Calculated properties

r2SCAN gives CaSrOTe (P4/nmm, No. 129) a unit-cell volume of 200.2 Å³ and a number of formula units Z of 2.
r2SCAN predicts that AuSrAs (P-6m2, No. 187) has a unit-cell volume (9 atoms) of 223.8 Å³ and a volume per atom of 24.86 Å³.
PBE+U gives MnKCs2F6 (Fm-3m, No. 225) a volume of the unit cell of 784.8 Å³ and a number of atoms in the cell of 40.
r2SCAN gives GaAg2Ti (P63/mmc, No. 194) a conventional cell volume of 138.1 Å³, a number of atoms in the cell of 8 and a volume per atom of 17.26 Å³.
r2SCAN+rVV10 predicts that TiAcRbSe4 (P21/m, No. 11) has a cell volume (Z = 2) of 447.0 Å³.
r2SCAN predicts that germanium oxide (GeO2) (Pbca, No. 61) has a unit cell volume of 232.9 Å³ and a number of atoms in the cell of 24.
r2SCAN predicts that AlCu4Ag2 (R3m, No. 160) has a volume of the unit cell (hexagonal axes, Z = 3) of 290.0 Å³ and a volume per atom of 13.81 Å³.
r2SCAN+rVV10 gives Ga4Sb3As (C2) a volume of the unit cell of 859.8 Å³, a number of formula units Z of 4 and a volume per atom of 26.87 Å³.
r2SCAN predicts that Hf3HgB5H (P-3m1) has a conventional cell volume of 224.2 Å³ and a number of formula units Z of 2.
r2SCAN+rVV10 gives C13H16N2O6 (P-1, No. 2) a conventional cell volume of 654.2 Å³ and a number of atoms in the cell of 74.
PBE+D4 gives disodium sulfide (Na2S) (P63/mmc, No. 194) a volume of the unit cell of 121.0 Å³, a number of formula units Z of 2 and a volume per atom of 20.17 Å³.
LDA predicts that β-TaNO (P21/c, No. 14) has a unit cell volume of 125.1 Å³ and a number of atoms in the cell of 12.
LDA predicts that AlGa4YP6 (P3m1, No. 156) has a unit-cell volume of 254.0 Å³, a number of atoms in the cell of 12 and a volume per atom of 21.16 Å³.
PET-MAD-S 1.6 (machine-learned potential) predicts that Zn2SO (Pmc21, No. 26) has a cell volume V (Z = 2) of 122.2 Å³.
PBEsol predicts that Zr3Hf2N5 (C2/m, No. 12) has a unit cell volume of 232.4 Å³, a number of formula units Z of 2 and a volume per atom of 11.62 Å³.
PBEsol+D3 predicts that GaAl2PAs2 (P3m1) has a cell volume V of 130.8 Å³, a number of formula units Z of 1 and a volume per atom of 21.80 Å³.
PBE gives W3Mo5 (P2/m) a unit cell volume of 127.4 Å³ and a number of atoms in the cell of 8.
PBE+D3(BJ) gives MoHfS3Te (P3m1, No. 156) a volume of the unit cell of 122.0 Å³ and a number of formula units Z of 1.
LDA gives AuScTe2 (P-3m1) a unit cell volume of 96.01 Å³, a number of formula units Z of 1 and a volume per atom of 24.00 Å³.
PBEsol predicts that AlCo2Ge2 (P-3m1, No. 164) has a unit cell volume of 66.41 Å³ and a number of atoms in the cell of 5.
r2SCAN+rVV10 gives Cu2CsBr3 (Cmcm, No. 63) a cell volume V (24 atoms) of 669.8 Å³ and a volume per atom of 27.91 Å³.
r2SCAN predicts that Ca2MgPd3 (R-3m) has a cell volume (hexagonal axes) of 353.9 Å³, a number of atoms in the cell of 18 and a volume per atom of 19.66 Å³.
rigid-ion Morse (force field) predicts that ZnMgO2 (P3m1, No. 156) has a volume of the unit cell (4 atoms) of 47.38 Å³.
HSE06 predicts that Al6MoNb (P4/mmm, No. 123) has a conventional cell volume (Z = 1) of 122.1 Å³.
r2SCAN+U predicts that TcNiZnO4 (C2221, No. 20) has a cell volume of 602.6 Å³, a number of atoms in the cell of 56 and a volume per atom of 10.76 Å³.
LDA predicts that Cd3MgS3Se (P3m1, No. 156) has a unit cell volume (8 atoms) of 193.3 Å³ and a volume per atom of 24.16 Å³.
LDA predicts that SnAl4SiSe2 (I-4, No. 82) has a unit-cell volume (16 atoms) of 392.4 Å³ and a volume per atom of 24.53 Å³.
r2SCAN+U+rVV10 predicts that vanadium(IV) fluoride (VF4) (Fdd2, No. 43) has a volume of the conventional unit cell of 1915 Å³, a number of atoms in the cell of 160 and a volume per atom of 11.97 Å³.
r2SCAN gives Ga3Co (P42/mnm, No. 136) a conventional cell volume of 244.5 Å³, a number of formula units Z of 4 and a volume per atom of 15.28 Å³.
LDA predicts that Ag4ZnCa (F-43m, No. 216) has a volume of the conventional unit cell of 443.1 Å³ and a number of atoms in the cell of 24.
r2SCAN+D3(BJ)-ATM gives Zn3AuCa (I4mm, No. 107) a conventional cell volume of 189.6 Å³ and a number of formula units Z of 2.
r2SCAN gives AlCuV2 (P4/mmm, No. 123) a volume of the unit cell (Z = 1) of 52.30 Å³ and a volume per atom of 13.08 Å³.